Calculations on bismuthinite (Bi2S3) in Pnma with rev-vdW-DF2 yield a calculated bandgap energy of 1.21 eV. Experiment gives it a band gap of 1.25 eV (orthorhombic).
With HSE06, we obtain for copper at an interstitial site (Cu_i) in WO3 in P2_1/c (remark: further charges may be stable) a transition level ε(2+/1+) measured from the VBM of 2.08 eV and a transition level ε(2+/1+) measured down from the CBM of 1.00 eV.
Calculations on Rb2MnBr5 in I4mm with HSE06 yield a largest absolute integrated magnetization in any Mn atomic sphere of 3.95 μB.
With HLE17, we obtain for the (101) surface of Ga2SnBi2 in I4/mmm (11.2 Å film) (remark: doubtful) a D(E) averaged from about 0.2 eV below to about 0.2 eV above E_F of 0.491 states/eV per atom.